Calculations on D022 titanium trialuminide in No. 139 (for T = 600 K) with r²SCAN (remark: metallic, and in good metals electrons carry most of the heat; by r2SCAN, their part is 77 W/(m K) at 300 K; the lattice part leaves out scattering by electrons, so may be too high) yield an intragranular κ_lat along the a axis (grain size 100 nm) of 17 W/m·K, a lattice thermal conductivity along the b axis within a single 100 nm grain of 17 W/m·K and a single-grain lattice thermal conductivity κ_l (c axis, 100 nm grain) of 7.3 W/m·K. Calculations on Ca₃Cu₂O₅ in No. 71 (for T = 600 K) with r²SCAN yield an intragranular κ_lat along the a axis (grain size 100 nm) of 3.4 W/m·K, a lattice thermal conductivity along the b axis within a single 100 nm grain of 4.0 W/m·K and a single-grain lattice thermal conductivity κ_l (c axis, 100 nm grain) of 2.8 W/m·K.